Simulation summary

2H-copper scandium oxide in #194, V_{O}, under the most favorable growth conditions for the defect by r2SCAN with HSE06 band edges (remark: further charges may be stable) -> charge-state +2 formation energy (EF at the VB maximum) 2.19 eV, charge-state +1 formation energy (EF at the VB maximum) 2.89 eV, charge-state 0 formation energy (EF at the VB maximum) 4.04 eV
TiNb3CN3 in #160, (11-20) slab, 7.7-Å-thick slab by HSE03 -> electronic density of states near the Fermi level (within about 0.2 eV) 0.293 states/eV per atom